r²SCAN gives PdPtZnGa [F-43m] a Bader partial charge averaged over Pd sites of -0.39 e, a Bader partial charge averaged over Pt sites of -0.97 e, a Bader partial charge averaged over Zn sites of 0.62 e and a Bader partial charge averaged over Ga sites of 0.74 e.

r²SCAN gives Ag5BiS6 [C2/m, no. 12] a worst-axis resistivity scaling figure of merit ρ0 × λ of 78.4 ×10⁻¹⁶ Ω m².